compound, theory, interfacial energy [J/m²]
GaN(0001) with a RuAl overlayer, DFT-r2SCAN, 1.75
CdS(101̄0) with a NiGe overlayer, DFT-r2SCAN, 1.15
"Hf5Si3 on Si(001), with segregated Au", DFT-r2SCAN, 0.81
V3B2 on Si(001), DFT-r2SCAN, 1.17
O-terminated diamond(001) with a ScNi₂ overlayer, DFT-r2SCAN, -5.02
"Si(001) with a WSi₂ overlayer, with segregated Y", DFT-r2SCAN, 1.41
InGaP₂(001) with a VB₂ overlayer, DFT-r2SCAN, 1.64
"NiSi2 on Si(110), with segregated Er", DFT-r2SCAN, 0.41
CoSi on AlSb(001), DFT-r2SCAN, 1.29
AlN(0001) with a Sc overlayer, DFT-r2SCAN, -1.39